Th3Si5 (P-62m) by DFT (PBE) (remark: metallic, and in good metals electrons carry most of the heat) -> Debye-averaged speed of sound 3.26 km/s, maximum sound velocity over all directions 5.46 km/s, minimum sound velocity over all directions 2.43 km/s, polycrystalline acoustic impedance 39.1 MRayl, Cahill–Watson–Pohl κ_L,min at T = 300 K 0.72 W/m-K